Calculated properties

[PET-MAD, harmonic, on a structure that the potential relaxed and DFT didn't] TlAg5CdSe4 in Cm, element: Tl: MLIP-predicted per-axis RMS thermal displacement of Tl atoms at 298 K = 0.214 Å